First-principles data

## Sr2Ag5Ga4 in Fmmm
r²SCAN results
unit cell volume: 957.9 Å³
number of atoms in the cell: 44